melt-quenched amorphous 42.9ZnO·18.2Ga2O3·27.3SnO2·11.7In2O3 by r2SCAN+rVV10 (remark: a learned potential made the glass) => gravimetric density 6.047 g/cm³, modulus of elasticity in tension 105.789 GPa, average number of nearest neighbors per cation 4.951, average bond length d_avg 2.021 angstrom, per-atom formation energy -1.775 eV atom⁻¹
beta-K2SO4-type Rb2ZnBr4 by r2SCAN => volumetric mass density 3.68 g/cm³, energy relative to competing phases -11 meV per atom, energy of cohesion 2.82 eV atom⁻¹
orthorhombic FeGeF7 (space group Pnna, No. 52) by r2SCAN+U+rVV10 => volumetric mass density 3.65 g/cm³, energy relative to competing phases 11 meV per atom
hexagonal YHCl2 (space group P6_3/mmc, No. 194) by rVV10 => volumetric mass density 3.391 g/cm³, nearest-neighbor distance averaged over all atoms 2.486 angstrom, length of lattice vector a 3.761 angstrom, c-axis length 12.86 angstrom, average of the 3 shortest interatomic distances from the Y site 2.171 angstrom
orthorhombic LaCu2BiO2Te2 (space group Cmm2, No. 35), Cmm2 ordering by r2SCAN => volumetric mass density 7.898 g/cm³, nearest-neighbor distance averaged over all atoms 2.490 angstrom, length of lattice vector a 5.802 angstrom, lattice constant b 17.44 angstrom, c-axis length 9.504 angstrom
melt-quenched amorphous 61SnO2·27ZnO·12HfO2 by r2SCAN+rVV10 (remark: a learned potential made the glass) => gravimetric density 6.796 g/cm³, modulus of elasticity in tension 119 GPa, average number of nearest neighbors per cation 5.59, average bond length d_avg 2.060 angstrom, per-atom formation energy -1.96 eV atom⁻¹
Co2NiSi3 (space group C2/m) by PBEsol => volumetric mass density 6.620 g/cm³, nearest-neighbor distance averaged over all atoms 2.308 angstrom, length of lattice vector a 7.917 angstrom, lattice constant b 3.631 angstrom, c-axis length 4.824 angstrom, β angle of the conventional unit cell 109.3 degrees
MgCdHg2Se4 (space group Pmm2) by HSE06 => volumetric mass density 6.202 g/cm³, nearest-neighbor distance averaged over all atoms 2.636 angstrom, length of lattice vector a 4.335 angstrom, lattice constant b 4.336 angstrom, c-axis length 12.16 angstrom, average distance from Hg to its 4 nearest neighbors 2.674 angstrom
Sc5Si2S3 (space group Pmmn) by r2SCAN => volumetric mass density 3.51 g/cm³, energy relative to competing phases 15 meV per atom, energy of cohesion 5.45 eV atom⁻¹, DOS at E_F 0.48 per eV per atom
amorphous La52Nb48 oxide by r2SCAN+rVV10 (remark: a learned potential made the glass) => specific mass 5.53 g/cm³
cubic Ti5Mn7Sn4 (space group P-43m, No. 215) by r2SCAN => volumetric mass density 6.90 g/cm³, energy relative to competing phases -1 meV per atom, energy of cohesion 3.94 eV atom⁻¹, DOS at E_F 0.55 per eV per atom
cubic Mg26AlSbSe26 (space group F-43m, No. 216) by HSEsol => volumetric mass density 3.34 g/cm³, energy relative to competing phases 63 meV per atom
monoclinic AlPO4 (space group C2/m, No. 12) by r2SCAN => volumetric mass density 3.48 g/cm³, energy relative to competing phases 81 meV per atom, energy of cohesion 5.84 eV atom⁻¹; vs expt.: AlPO4 (berlinite, P3121): density = 2.64 g/cm³
tetragonal ScTaVO6 (space group P4_2nm, No. 102) by r2SCAN+U => volumetric mass density 6.17 g/cm³
melt-quenched amorphous Ge32Sb27Te24Se17 by r2SCAN+rVV10 (remark: a learned potential made the glass) => gravimetric density 5.492 g/cm³, modulus of elasticity in tension 29.763 GPa, CN_avg 2.997, average bond length d_avg 2.675 angstrom, per-atom formation energy 0.013 eV atom⁻¹
melt-quenched amorphous Zr0.39Hf0.37La0.24O1.166N0.476 by r2SCAN+rVV10 (remark: a learned potential made the glass) => gravimetric density 7.257 g/cm³, modulus of elasticity in tension 119.915 GPa, average number of nearest neighbors per cation 6.186, average bond length d_avg 2.239 angstrom, per-atom formation energy -3.088 eV atom⁻¹